Crystal & Symmetry & Theory & Remark & Result \\
\hline
tetragonal YAu$_{2}$ & #139 & GGA-PBEsol & - & unit-cell volume (6 atoms) 121.0 Å³ \\
hexagonal AuAgNi$_{2}$In$_{2}$ & #187 & PET-OMat-S (machine-learned potential) & - & volume of the unit cell (6 atoms) 102.2 Å³ \\
cubic Mo$_{6}$PtAl & #200 & PET-OMAD-S (machine-learned potential) & - & unit cell volume 120.4 Å³; number of atoms in the cell 8 \\
rhombohedral In$_{2}$Ga$_{3}$P$_{3}$As$_{2}$ & #160 & r²SCAN & - & cell volume (hexagonal axes, 30 atoms) 702.9 Å³; volume per atom 23.43 Å³ \\
tetragonal TiTaN$_{2}$ & #141 & PET-OMAD-S (machine-learned potential) & - & unit cell volume 158.6 Å³; number of formula units Z 4 \\
tetragonal YLuNb$_{2}$O$_{8}$ & #82 & GGA-PBEsol & - & unit cell volume (Z = 2) 286.2 Å³; volume per atom 11.92 Å³ \\
InGaAl4N4P2 & Cm & HSE & - & cell volume 344.7 Å³; number of formula units Z 2 \\
tetragonal NbGe$_{2}$ & #139 & r²SCAN & - & unit-cell volume (Z = 2) 97.58 Å³ \\
monoclinic TlCl$_{2}$Br & #8 & rVV10 & - & conventional cell volume (16 atoms) 480.9 Å³ \\
rhombohedral Ca$_{8}$LaPt$_{6}$ & #148 & r²SCAN+rVV10 & - & volume of the unit cell (hexagonal axes, Z = 3) 1130 Å³; volume per atom 25.11 Å³ \\
MgW5Se8 & F-43m & DFT-LDA & - & unit cell volume (56 atoms) 1161 Å³ \\
LiNi3AlO5 & Cm & HSE & - & unit cell volume (Z = 2) 172.8 Å³ \\
monoclinic CuFeS$_{4}$ & #14 & GGA-PBE & - & unit cell volume (12 atoms) 176.2 Å³ \\
tetragonal PrMnSi & #129 & SevenNet-0 (machine-learned potential) & doubtful: it relaxed to a cell whose proportions differ from the given one's by over 8% & volume of the unit cell (6 atoms) 122.8 Å³ \\
tetragonal Y$_{4}$NbN$_{5}$ & #79 & r²SCAN & - & unit-cell volume 273.4 Å³; number of atoms in the cell 20 \\
tetragonal Ti$_{2}$V$_{5}$Al & #123 & GGA-PBEsol & - & unit cell volume (Z = 1) 113.5 Å³; volume per atom 14.19 Å³ \\
rhombohedral C$_{3}$Si$_{2}$ & #160 & GGA-PBE & - & unit cell volume (hexagonal axes) 295.1 Å³; number of formula units Z 6; volume per atom 9.836 Å³ \\
monoclinic EuSnI$_{4}$ & #10 & r²SCAN+rVV10 & - & volume of the conventional unit cell (6 atoms) 252.8 Å³ \\
triclinic In$_{6}$TeSe$_{3}$S$_{4}$ & #1 & GGA-PBEsol & - & volume of the unit cell 335.5 Å³; number of atoms in the cell 14 \\
HfZrTiSiS8 & I-4 & MACE-MPA-0+D3(BJ) (machine-learned potential) & - & volume of the unit cell (24 atoms) 449.7 Å³ \\
monoclinic KSb$_{2}$F$_{7}$ & #12 & r²SCAN & - & conventional cell volume 331.2 Å³; number of formula units Z 2; volume per atom 16.56 Å³ \\
hexagonal BaCu$_{2}$ & #191 & mBEEF & - & cell volume 75.29 Å³; number of atoms in the cell 3; volume per atom 25.10 Å³ \\
tetragonal Mg$_{4}$AuCu$_{3}$ & #123 & DFT-LDA & - & unit cell volume (Z = 1) 120.5 Å³ \\
orthorhombic Na$_{2}$Ga$_{2}$GeS$_{6}$ & #43 & r²SCAN-L & - & volume of the conventional unit cell (88 atoms) 2072 Å³ \\